DFT results

trigonal Sn2As2Se5 (P-3m1), P-3m1 order with 0% unlike pairs | LDA (remark: doubtful: it includes the strain energy of another functional's geometry) | energy relative to the P-3m1 order with 29% unlike pairs: 33.50 meV/atom